MnFeGe [P-3m1] | r²SCAN | magnetic moment per atom 0.6 μ_B/atom